Computed values

CPbSiSn (No. 31); DFT (PBEsol); volume of the unit cell: 159.2 Å³; number of formula units Z: 2
KLaO$_6$Sn$_2$ (No. 225); PBEsol+D3; volume of the unit cell: 538.2 Å³; number of formula units Z: 4
GeMnSc (No. 189); r2SCAN meta-GGA; volume of the unit cell: 155.5 Å³; number of atoms in the cell: 9
CoNi (No. 62); DFT (PBE); volume of the unit cell (8 atoms): 87.20 Å³; volume per atom: 10.90 Å³
titanium orthosilicate (No. 65); MACE-MPA-0 (machine-learned potential); volume of the unit cell (12 atoms): 111.1 Å³
LaIr3Si2 (P6/mmm); DFT (PBEsol); volume of the unit cell (Z = 1): 99.52 Å³
MgO$_3$Pt (No. 148); r2SCAN meta-GGA; volume of the unit cell (hexagonal axes): 322.8 Å³; number of formula units Z: 6
CaGaNi$_2$ (No. 194); r2SCAN meta-GGA; volume of the unit cell: 142.2 Å³; number of formula units Z: 2
FeMgNNi$_2$ (No. 123); HSE06 hybrid DFT; volume of the unit cell: 56.97 Å³; number of formula units Z: 1
MoNb$_4$Ta (No. 164); r2SCAN meta-GGA; volume of the unit cell (6 atoms): 105.3 Å³; volume per atom: 17.54 Å³
orthorhombic molybdenum nickel boride; r2SCAN meta-GGA; volume of the unit cell (Z = 2): 102.1 Å³; volume per atom: 10.21 Å³
NiV2Te4 (C2/m); r2SCAN meta-GGA; volume of the unit cell (Z = 2): 325.1 Å³
K5HF4 (R-3m); PET-MAD-S 1.6 (machine-learned potential); volume of the unit cell (hexagonal axes): 581.2 Å³; number of formula units Z: 3
BrCoSe (No. 59); r2SCAN+rVV10; volume of the unit cell: 125.6 Å³; number of formula units Z: 2; volume per atom: 20.93 Å³
Au$_6$Cu$_5$Sc (No. 65); r2SCAN meta-GGA; volume of the unit cell (24 atoms): 366.5 Å³
LaCuOTe (P4/nmm); B3LYP; volume of the unit cell: 173.7 Å³; number of formula units Z: 2
LaCuAuAg (R3m); r2SCAN+SOC; volume of the unit cell (hexagonal axes): 260.0 Å³; number of formula units Z: 3
N$_2$OSnTi$_4$ (No. 187); SevenNet-l3i5 (machine-learned potential); volume of the unit cell (Z = 1): 99.61 Å³; volume per atom: 12.45 Å³
Pb$_4$Se$_3$SnTe$_2$ (No. 160); GFN1-xTB (tight binding); volume of the unit cell (hexagonal axes, Z = 3): 801.4 Å³; volume per atom: 26.71 Å³
HfS$_4$Zr (No. 12); r2SCAN+rVV10; volume of the unit cell: 277.8 Å³; number of formula units Z: 2
B$_8$Hf$_2$Hg$_2$InSc$_2$ (No. 156); r2SCAN meta-GGA; volume of the unit cell (Z = 1): 194.1 Å³
Pb$_2$STe (No. 156); PET-MAD-S 1.6 (machine-learned potential); volume of the unit cell: 127.1 Å³; number of formula units Z: 1; volume per atom: 31.77 Å³
CrHfCN (P21/c); MACE-MPA-0 (machine-learned potential); volume of the unit cell (16 atoms): 163.8 Å³
AuIn$_2$Ni$_5$ (No. 139); r2SCAN meta-GGA (remark: doubtful); volume of the unit cell (16 atoms): 217.3 Å³
CdMn$_2$O$_6$U (No. 146); r2SCAN+U; volume of the unit cell (hexagonal axes): 389.1 Å³; number of atoms in the cell: 30; volume per atom: 12.97 Å³
Mg3S2Se (Immm); DFT (PBEsol); volume of the unit cell: 219.6 Å³; number of atoms in the cell: 12
MgNi2O4 (I41/amd); r2SCAN meta-GGA; volume of the unit cell (Z = 4): 276.9 Å³
Zn8AgAu (P2/m); r2SCAN meta-GGA; volume of the unit cell (Z = 1): 150.4 Å³; volume per atom: 15.04 Å³
BaRh3B2 (P6/mmm); r2SCAN meta-GGA; volume of the unit cell (Z = 1): 84.48 Å³
stannite CdCu$_2$SnTe$_4$; r2SCAN meta-GGA; volume of the unit cell (16 atoms): 483.7 Å³
C13H8ClNO4 (Cc); r2SCAN+rVV10; volume of the unit cell: 1177 Å³; number of formula units Z: 4; volume per atom: 10.90 Å³
Ca$_2$Pd$_9$Sc (No. 123); r2SCAN meta-GGA; volume of the unit cell (12 atoms): 199.6 Å³